With DFT (r2SCAN), we obtain for BeMnF6 (Imm2) a formation energy of -2.90 eV/atom.

Calculations on Nb6Fe7Al16 (Fm-3m) with DFT (r2SCAN) yield a formation energy of -0.31 eV/atom.

With MACE-MPA-0 (machine-learned potential), we obtain for Ti6Mo7 (R-3m) a formation energy of 0.04 eV/atom.

With DFT (PBEsol), we obtain for zirconium monosilicide (Fm-3m) a formation energy of -0.75 eV/atom. Measurements on ZrSi (FeB type, Pnma) find a formation enthalpy of -37 kcal/mol (298 K).